First-principles data

Task: estimate the DFT-HSE06 result for Cs3NdNb2O8 (P-3m1) (remark: 4f levels left out).
Answer: calculated band gap 5.83 eV

Q: What does r²SCAN+rVV10 give for RaEuAgS3 (C2/m)?
A: The Ag 4d PDOS at E_F (states/eV/Ag atom) is 0.29, the Ra 6d PDOS at E_F (states/eV/Ra atom) is 0.051, the Eu 5d PDOS at E_F (states/eV/Eu atom) is 0.044, the Eu 4f PDOS at E_F (states/eV/Eu atom) is 2.42 and the S 3p PDOS at E_F (states/eV/S atom) is 0.41.

Task: estimate the HISS result for the (100) facet of ordered Cd0.6Zn0.4Te (I-4m2, #119) (6.7 Å slab).
Answer: CBM depth below vacuum 3.37 eV

Task: estimate the DFT-r2SCAN result for CdPt4NaB2 (I-42m, #121).
Answer: atomic volume 18.7 Å³ per atom

Task: estimate the DD-RSH-CAM result for N on S's site in Y3CuGeS7 (P63) (site 2b at 1/3 2/3 0.79) (remark: further charges may be stable).
Answer: (0/-1) level relative to the valence band maximum 1.37 eV and (0/-1) level's depth below the conduction band minimum 1.90 eV

Q: What does DFT-r2SCAN give for Sc3CaSe4 (Cmmm, #65)?
A: The number of electrons in occupied 3d states per Sc atom is 1.9, the E_F-referenced center of mass of the occupied Sc 3d partial DOS is -3.18 eV, the number of electrons in occupied 4p states per Se atom is 4.9 and the E_F-referenced center of mass of the occupied Se 4p partial DOS is -5.05 eV.

Task: estimate the DFT-PBEsol result for IrBa2O4 (I4/mmm, #139) (biaxial ε_∥ = +2%, (001) plane).
Answer: D(E) averaged from about 0.2 eV below to about 0.2 eV above E_F 0.581 states/eV per atom, strain energy E_s 10.27 meV/atom and ⟨σ_∥⟩ (tension positive) 5.439 GPa

Task: estimate the DFT-r2SCAN result for Au2Y2Ca (P4/mbm, #127).
Answer: CIE 1976 lightness 83, redness (a*) -5, color parameter b* 9 and metric chroma C*_ab 10